Calculated properties

Crystal; Space group; Case; Method; Result
Ir6NbW; P-6m2; -; rMS-RPBEl; density of states within about 0.2 eV of the Fermi level 0.426 states/eV per atom
Ag4BaGe2Si2Sr; Amm2; +4.5% (001) biaxial strain; r²SCAN; "density of states within about 0.2 eV of the Fermi level 0.360 states/eV per atom; mean in-plane stress, positive in tension 4.051 GPa"